DFT results

1. Ni5Pt3Sn8 (C2/m): PBEsol conventional cell volume 578.7 Å³, number of formula units Z 2
2. Cd3Zn3S4Se2 (P3m1): PBE conventional cell volume (12 atoms) 290.5 Å³
3. PbGa8Si7O28 (P1): r2SCAN unit cell volume 500.3 Å³, number of formula units Z 1, volume per atom 11.37 Å³
4. TiPO4 (Cmcm): PET-OMAD-S (machine-learned potential) conventional cell volume (24 atoms) 254.9 Å³
5. LuNi2O5 (Pbam): r²SCAN+U conventional cell volume (Z = 4) 321.6 Å³
6. La3NiGe3 (C2/m): r2SCAN cell volume V 675.9 Å³, number of atoms in the cell 28
7. Ag4Au2TaNbS8 (P-4m2): PBEsol unit cell volume 413.8 Å³, number of formula units Z 1, volume per atom 25.86 Å³
8. NaLi2N3 (P2/m): r2SCAN volume of the unit cell (Z = 2) 114.7 Å³, volume per atom 9.560 Å³
9. BaCuZnGa2 (I-4m2): HSE06 unit-cell volume (10 atoms) 218.1 Å³
10. Cu10InSn (C2/m): PBEsol (remark: doubtful: it relaxed to a cell whose proportions differ from the given one's by over 8%) cell volume 309.9 Å³, number of formula units Z 2, volume per atom 12.91 Å³
11. LiAgSe (F-43m): PBEsol volume of the unit cell 231.1 Å³, number of atoms in the cell 12, volume per atom 19.26 Å³
12. Ni5Pt4 (I4/mmm): EAM (force field) unit cell volume (Z = 2) 222.1 Å³
13. BaCaAu2Zn2 (P-3m1): r2SCAN conventional cell volume 147.9 Å³, number of formula units Z 1
14. Pb2SSe (P4/nmm): r2SCAN volume of the unit cell (8 atoms) 224.9 Å³
15. RhPd2Zn3 (P4/mmm): r2SCAN conventional cell volume 82.02 Å³, number of atoms in the cell 6
16. Cd3HgS3Se (Pm): PBE conventional cell volume 213.9 Å³, number of formula units Z 1
17. SrAcGaTiO6 (F-43m): r2SCAN volume of the conventional unit cell (Z = 4) 483.6 Å³
18. hexagonal La2O2S (P-3m1): optB88-vdW unit cell volume (5 atoms) 100.2 Å³, volume per atom 20.05 Å³
19. Ca3Mg (P63/mmc): r2SCAN conventional cell volume 294.3 Å³, number of formula units Z 2
20. TlCuTcF6 (P312): r2SCAN volume of the unit cell (Z = 1) 159.0 Å³, volume per atom 17.67 Å³
21. SrSnO3 (Imma): rigid-ion Morse (force field) unit cell volume 267.7 Å³, number of atoms in the cell 20
22. zinc-blende GaBi: optB88-vdW volume of the conventional unit cell 272.5 Å³, number of formula units Z 4
23. Sc5AsS4 (Immm): SCAN+rVV10 cell volume (20 atoms) 362.7 Å³
24. YPt2Al2 (I4/mmm): r2SCAN conventional cell volume 184.5 Å³, number of formula units Z 2